We ran HISS on Ti₆Cd₂Cu (Fmmm) and found that its volume of the unit cell is 621.9 Å³ and its number of formula units Z is 4.

We ran DFT-HSE06 on Pt₃O₈ (R3̄) and found that its unit cell volume (hexagonal axes, Z = 3) is 344.0 Å³.

When Sm₆Ge₂RuS₁₄ (P2₁) is calculated with DFT-r2SCAN, the cell volume V (46 atoms) is 1001 Å³.

We ran SCAN+rVV10 on SrNi2Si (R-3m) and found that its unit cell volume (hexagonal axes, Z = 3) is 215.5 Å³.

We ran PBE0 on Na₄Se₃S (P3m1) and found that its cell volume V is 198.3 Å³, its number of formula units Z is 1 and its volume per atom is 24.78 Å³.

When lithium calcium germanate (Li₂CaGeO₄) (I4̄2m) is calculated with DFT-PBEsol, the unit cell volume (16 atoms) is 172.4 Å³.

We ran DFT-r2SCAN on HfSbTe (Immm) and found that its unit cell volume (Z = 4) is 305.2 Å³.

We ran DFT-PBEsol on Hf2MoPtSi2 (Pmc21) and found that its unit cell volume (Z = 2) is 193.0 Å³ and its volume per atom is 16.09 Å³.

We ran DFT-r2SCAN on Ti₂TaAl (I4/mmm) and found that its conventional cell volume is 134.7 Å³, its number of formula units Z is 2 and its volume per atom is 16.84 Å³.

We ran AM05 on 2H-gallium arsenide and found that its unit cell volume is 93.17 Å³ and its number of formula units Z is 2.

When Mn₈PdSi₁₅O₄₀ (P1̄) is calculated with r²SCAN+U, the volume of the unit cell (Z = 1) is 631.0 Å³.

We ran DFT-PBEsol on Y₄Zr (I4/m) and found that its unit cell volume (Z = 2) is 285.7 Å³.

We ran r²SCAN+rVV10 on SnSiO₄ (I4₁/amd) and found that its unit-cell volume is 252.2 Å³ and its number of atoms in the cell is 24.

We ran DFT-PBEsol on Ta₄C₃P (R3̄m) and found that its cell volume V (hexagonal axes) is 291.4 Å³ and its number of atoms in the cell is 24.

We ran r²SCAN+rVV10 on Ni₂MnI₂ (P3̄m1) and found that its cell volume V (Z = 1) is 107.7 Å³.

When PdIn₁₅Se₁₆S₈ (P1) is calculated with r²SCAN+rVV10, the unit cell volume is 1286 Å³ and the number of formula units Z is 1.